Computed values

1. monoclinic RbCsSe5 (Cm): r2SCAN+rVV10 Bader partial charge averaged over Cs sites 0.78 e, Bader partial charge averaged over Rb sites 0.82 e, Bader partial charge averaged over Se sites -0.32 e
2. monoclinic FeAgF5 (C2/c): r2SCAN+U Bader partial charge averaged over Ag sites 1.32 e, Bader partial charge averaged over Fe sites 2.17 e, Bader partial charge averaged over F sites -0.70 e
3. monoclinic GaCs4Br7 (C2): r2SCAN+rVV10 Bader partial charge averaged over Cs sites 0.84 e, Bader partial charge averaged over Ga sites 1.42 e, Bader partial charge averaged over Br sites -0.68 e
4. C9H3Co2FO6 (C2/c): r2SCAN+rVV10 Bader partial charge averaged over Co sites 1.48 e, Bader partial charge averaged over H sites 0.10 e, Bader partial charge averaged over C sites 0.57 e, Bader partial charge averaged over O sites -1.26 e, Bader partial charge averaged over F sites -0.79 e
5. monoclinic Rh3Mg7 (C2/m): r2SCAN meta-GGA Bader partial charge averaged over Mg sites 1.47 e, Bader partial charge averaged over Rh sites -3.42 e
6. triclinic C10H22Cl2N2O4 (P-1): r2SCAN+rVV10 Bader partial charge averaged over C sites 0.44 e, Bader partial charge averaged over H sites 0.17 e, Bader partial charge averaged over O sites -1.28 e, Bader partial charge averaged over N sites -1.17 e, Bader partial charge averaged over Cl sites -0.31 e
7. monoclinic YAtCl2 (C2/m): r2SCAN+rVV10 Bader partial charge averaged over Y sites 2.09 e, Bader partial charge averaged over At sites -0.60 e, Bader partial charge averaged over Cl sites -0.74 e
8. La2RhGa5 (Cmcm): r2SCAN meta-GGA Bader partial charge averaged over La sites 1.48 e, Bader partial charge averaged over Rh sites -1.22 e, Bader partial charge averaged over Ga sites -0.35 e
9. cubic VNaRb2Br6 (Fm-3m): r2SCAN+U+rVV10 Bader partial charge averaged over Rb sites 0.88 e, Bader partial charge averaged over Na sites 0.87 e, Bader partial charge averaged over V sites 1.66 e, Bader partial charge averaged over Br sites -0.71 e
10. orthorhombic NiFe3 (Immm): r2SCAN meta-GGA Bader partial charge averaged over Fe sites 0.14 e, Bader partial charge averaged over Ni sites -0.41 e
11. RhAgZn2 (P4/mmm): r2SCAN meta-GGA Bader partial charge averaged over Rh sites -0.53 e, Bader partial charge averaged over Ag sites -0.23 e, Bader partial charge averaged over Zn sites 0.38 e
12. Li3Sr3La5O12 (Pm): r2SCAN meta-GGA Bader partial charge averaged over Li sites 0.87 e, Bader partial charge averaged over Sr sites 1.56 e, Bader partial charge averaged over La sites 2.05 e, Bader partial charge averaged over O sites -1.46 e
13. hexagonal GaTaTiN (P-6m2): r2SCAN meta-GGA Bader partial charge averaged over Ti sites 1.44 e, Bader partial charge averaged over Ta sites 1.17 e, Bader partial charge averaged over Ga sites -0.77 e, Bader partial charge averaged over N sites -1.84 e
14. orthorhombic Pd14MnGe (Amm2): r2SCAN meta-GGA Bader partial charge averaged over Mn sites 0.97 e, Bader partial charge averaged over Pd sites -0.10 e, Bader partial charge averaged over Ge sites 0.43 e
15. triclinic NH4OsCl6 (P-1): r2SCAN+rVV10 Bader partial charge averaged over N sites -1.13 e, Bader partial charge averaged over H sites 0.49 e, Bader partial charge averaged over Os sites 1.72 e, Bader partial charge averaged over Cl sites -0.43 e
16. orthorhombic PdK2S2 (Immm): r2SCAN meta-GGA Bader partial charge averaged over K sites 0.80 e, Bader partial charge averaged over Pd sites 0.21 e, Bader partial charge averaged over S sites -0.91 e
17. Ti6RhSb2 (P-62m): r2SCAN meta-GGA Bader partial charge averaged over Ti sites 1.05 e, Bader partial charge averaged over Rh sites -2.60 e, Bader partial charge averaged over Sb sites -1.86 e
18. rhombohedral ZrBi2CaO6 (R3): r2SCAN meta-GGA Bader partial charge averaged over Ca sites 1.59 e, Bader partial charge averaged over Bi sites 1.90 e, Bader partial charge averaged over Zr sites 2.62 e, Bader partial charge averaged over O sites -1.33 e
19. YRuZn2 (Pnma): r2SCAN meta-GGA Bader partial charge averaged over Y sites 1.63 e, Bader partial charge averaged over Ru sites -1.22 e, Bader partial charge averaged over Zn sites -0.20 e
20. monoclinic MoTlF6 (C2/m): r2SCAN+U Bader partial charge averaged over Tl sites 0.95 e, Bader partial charge averaged over Mo sites 2.99 e, Bader partial charge averaged over F sites -0.66 e
21. hexagonal Al9Ir2Ba (P6/mmm): r2SCAN meta-GGA Bader partial charge averaged over Ba sites 1.22 e, Bader partial charge averaged over Ir sites -5.78 e, Bader partial charge averaged over Al sites 1.15 e
22. orthorhombic GaIn2Ti3 (Cmmm): r2SCAN meta-GGA Bader partial charge averaged over Ti sites 0.88 e, Bader partial charge averaged over In sites -0.86 e, Bader partial charge averaged over Ga sites -0.93 e
23. monoclinic Sr2Ba3Si2N6 (C2/c): r2SCAN meta-GGA Bader partial charge averaged over Ba sites 1.38 e, Bader partial charge averaged over Sr sites 1.45 e, Bader partial charge averaged over Si sites 3.06 e, Bader partial charge averaged over N sites -2.19 e
24. tetragonal VHfCrO6 (P42nm): r2SCAN+U Bader partial charge averaged over Cr sites 1.94 e, Bader partial charge averaged over Hf sites 2.73 e, Bader partial charge averaged over V sites 2.42 e, Bader partial charge averaged over O sites -1.18 e
25. orthorhombic Rh2Ni3Fe3 (Pmmm): r2SCAN meta-GGA Bader partial charge averaged over Fe sites 0.52 e, Bader partial charge averaged over Ni sites -0.09 e, Bader partial charge averaged over Rh sites -0.64 e
26. monoclinic C17H14BFN2O2 (P21): r2SCAN+rVV10 Bader partial charge averaged over C sites 0.12 e, Bader partial charge averaged over H sites 0.13 e, Bader partial charge averaged over B sites 2.35 e, Bader partial charge averaged over O sites -1.34 e, Bader partial charge averaged over N sites -1.34 e, Bader partial charge averaged over F sites -0.85 e
27. triclinic C15H11FO (P-1): r2SCAN+rVV10 Bader partial charge averaged over C sites 0.07 e, Bader partial charge averaged over H sites 0.08 e, Bader partial charge averaged over O sites -1.19 e, Bader partial charge averaged over F sites -0.69 e
28. orthorhombic MgNa2Br4 (Cmmm): r2SCAN+rVV10 Bader partial charge averaged over Na sites 0.87 e, Bader partial charge averaged over Mg sites 1.72 e, Bader partial charge averaged over Br sites -0.86 e
29. monoclinic TiCrF6 (C2/m): r2SCAN+U Bader partial charge averaged over Cr sites 2.10 e, Bader partial charge averaged over Ti sites 2.26 e, Bader partial charge averaged over F sites -0.73 e
30. orthorhombic Al4PtIrSr2 (Amm2): r2SCAN meta-GGA Bader partial charge averaged over Sr sites 1.36 e, Bader partial charge averaged over Ir sites -4.25 e, Bader partial charge averaged over Pt sites -3.79 e, Bader partial charge averaged over Al sites 1.33 e
31. triclinic Sn2CuAg3Ra2S8 (P1): r2SCAN+rVV10 Bader partial charge averaged over Ag sites 0.36 e, Bader partial charge averaged over Ra sites 1.57 e, Bader partial charge averaged over Cu sites 0.46 e, Bader partial charge averaged over Sn sites 1.58 e, Bader partial charge averaged over S sites -0.98 e
32. trigonal Mn2NiTe6 (P-31m): r2SCAN+rVV10 Bader partial charge averaged over Ni sites 0.16 e, Bader partial charge averaged over Mn sites 0.83 e, Bader partial charge averaged over Te sites -0.30 e